Computed values

r2SCAN predicts that amorphous Zr51Al28Si21 (remark: a learned potential made the glass) has a ρ (Kubo-Greenwood, 300 K) of 226 uOhm cm.